formula  symmetry  method  remark  excess enthalpy over a mechanical mixture of P41212 TeO₂ and P41212 SeO₂ [meV per atom]
orthorhombic TeSeO₄  #20  AM05  doubtful: it includes the strain energy of another functional's geometry  11.29